Computed values

TiV2Se4S2 (P3m1) was studied in r2SCAN+rVV10, where its energy above hull equals 84 meV/atom, its cohesive energy equals 4.54 eV/atom, its states at Fermi level equals 0.14 per eV per atom, its unenhanced Sommerfeld coefficient equals 3.06 mJ/(mol K²) and its density equals 4.71 g/cm³. Within r2SCAN, calcium silver oxide (Ca₄AgO₅) (#87) is found to have an energy above hull of 41 meV/atom, a cohesive energy of 5.13 eV/atom, a states at Fermi level of 0.42 per eV per atom, an unenhanced Sommerfeld coefficient of 9.8 mJ/(mol K²) and a density of 4.28 g/cm³. Within r2SCAN, lanthanum rhodium silicide (LaRh₆Si₄) (#187) is found to have an energy above hull of 0.0 meV/atom, a cohesive energy of 6.05 eV/atom, a states at Fermi level of 0.31 per eV per atom, an unenhanced Sommerfeld coefficient of 8.1 mJ/(mol K²) and a density of 8.89 g/cm³. Within r2SCAN, intermetallic FeAgZn₆ (#123) is found to have an energy above hull of 36 meV/atom, a cohesive energy of 2.04 eV/atom, a states at Fermi level of 0.35 per eV per atom, an unenhanced Sommerfeld coefficient of 6.56 mJ/(mol K²) and a density of 8.26 g/cm³. Within r2SCAN, intermetallic MnPd₂Au₆ (#12) is found to have an energy above hull of 7 meV/atom, a cohesive energy of 3.75 eV/atom, a states at Fermi level of 0.27 per eV per atom, an unenhanced Sommerfeld coefficient of 5.76 mJ/(mol K²), a density of 16.06 g/cm³ and a formation energy with spin-orbit coupling of -0.205 eV/atom. chromium iron boride (CrFe₆B₂) (#71) was studied in r2SCAN, where its energy above hull equals 161 meV/atom, its cohesive energy equals 4.89 eV/atom, its states at Fermi level equals 0.61 per eV per atom, its unenhanced Sommerfeld coefficient equals 12.87 mJ/(mol K²) and its density equals 7.38 g/cm³. Ti4NbRu (C2/m) was studied in r2SCAN, where its energy above hull equals 40 meV/atom, its cohesive energy equals 5.49 eV/atom, its states at Fermi level equals 1.13 per eV per atom, its unenhanced Sommerfeld coefficient equals 15.96 mJ/(mol K²) and its density equals 6.55 g/cm³. intermetallic Mg₄PdPt₂Au (#166) was studied in r2SCAN, where its energy above hull equals 20 meV/atom, its cohesive energy equals 3.99 eV/atom, its states at Fermi level equals 0.31 per eV per atom, its unenhanced Sommerfeld coefficient equals 5.84 mJ/(mol K²), its density equals 10.25 g/cm³ and its formation energy with spin-orbit coupling equals -0.751 eV/atom.